HSE06 predicts that MgCdSi₂P₄ (space group Pc) has a calculated band gap of 2.35 eV.

In the lab, CuCl (F-43m) shows a formation enthalpy of -137.2 kJ/mol (nantokite, 298 K). PBEsol predicts that nantokite (cuprous chloride) has a formation energy of -0.42 eV/atom.

r²SCAN gives Ac₂Th₂O₆Te (space group I4/mmm) a volume of 18.9 Å³/atom.

r²SCAN predicts that MoAlSi (space group P3₂12) (without spin polarization) has a volume of 14.2 Å³/atom.

r2SCAN, of the electrons alone, at long wavelengths predicts that TlBC4N4 (space group I-4m2) has a refractive index of 1.571 and a birefringence of 0.018.

r²SCAN predicts that CaPt₅ (space group P6/mmm) has a calculated band gap of 0.00 eV.

the Bethe-Salpeter equation (on r2SCAN's bands) predicts that Tl₂SiF₆ (thallium(I) hexafluorosilicate) (space group Fm3̄m) has a binding energy of the lowest singlet exciton by the Bethe-Salpeter equation of 0.897 eV, a height of the first bright exciton above the lowest singlet of 0.000 meV, a separation of the lowest singlet from the first that isn't dark of 0.000 meV, a total oscillator strength of the first bright exciton of 12.73 per nm³, a best-polarised oscillator strength of the first bright exciton of 12.7 per nm³ and a height of the lowest singlet exciton above the lowest triplet of 1014.4 meV.

PBEsol predicts that a two-dimensional (2D) nanosheet of NbWS₂Se₂ has a lattice constant a of 3.297 Å, a lattice constant b of 5.721 Å and a height between the outermost atoms of 3.239 Å.